Computed values

Q: What does r2SCAN+rVV10 give for GaNbO4 (I41md)?
A: The cell volume V (24 atoms) is 259.0 Å³.

Task: estimate the HSEsol result for rhombohedral NaBO2 (R-3c).
Answer: unit cell volume (hexagonal axes, Z = 18) 766.1 Å³